DFT results

Ag2Ti2P2S11 (Pnma), (101) surface, ending in 2 S over AgS; r²SCAN+rVV10; computed electronic band gap of the surface 0.56 eV
2H-copper aluminum oxide (P6$_3$/mmc, #194), (21$\bar{3}$0)-oriented surface, terminated by CuO$_2$ over 2 Al; r²SCAN; computed electronic band gap of the surface 2.06 eV
orthorhombic potassium calcium bromide (Pnma, #62), (001)-oriented surface, terminated by 2 Br over Br; r²SCAN+rVV10; computed electronic band gap of the surface 5.01 eV
K2ReOCl5 (Pnma), (100) surface, ending in half a plane of Cl over Cl; r²SCAN+rVV10; computed electronic band gap of the surface 0.90 eV